First-principles data

Crystal & Symmetry & Method & Result \\
\hline
hexagonal La2O3 & P-3m1, trigonal & r2SCANh & elastic constant C33 136 GPa; elastic constant C44 65.5 GPa; elastic constant C66 44.3 GPa \\
hexagonal InNb4SiC2 & P-6m2, hexagonal & DFT-PBEsol & elastic constant C33 295.2 GPa; elastic constant C44 145.2 GPa; Poisson's ratio (Hill average) 0.272; longitudinal speed of sound in a polycrystal 6.555 km/s; transverse speed of sound in a polycrystal 3.669 km/s; elastic Debye temperature 497.9 K \\